First-principles data

Q: What does PBE give for copper(I) orthovanadate (I-42m) (+1% uniaxial deformation along [100])?
A: The unit-cell edge length c is 9.033 Å, the ρ_calc is 5.317 g/cc, the average nearest-neighbor distance is 1.879 Å, the minimum distance from V to its nearest neighbors is 1.778 Å, the distance from vanadium to the furthest atom in its first coordination sphere is 1.778 Å and the average transverse strain is -0.484 %.

Task: estimate the r²SCAN result for MgSnO2 (P42mc) (remark: doubtful).
Answer: unit-cell edge length c 9.482 Å

Task: estimate the rev-vdW-DF2 result for GeBiSbTe4 (R3m) (-1.2% uniaxial strain along [1-100]).
Answer: unit-cell edge length c 41.54 Å, ρ_calc 6.837 g/cc, average nearest-neighbor distance 3.012 Å, minimum distance from Bi to its nearest neighbors 3.081 Å, distance from bismuth to the furthest atom in its first coordination sphere 3.219 Å and average transverse strain 0.398 %